First-principles data

Crystal	Space group	System	Theory	Isomer shift against CaSnO3 or SnO2 (Sn) [mm/s]	Quadrupole splitting (Sn) [mm/s]	Field gradient Vzz (Sn) [×10²¹ V/m²]	Field gradient's asymmetry (Sn)
MgSnP14	Pnma	119Sn Mössbauer spectrum	r²SCAN	3.24	1.71	-20.6	0.09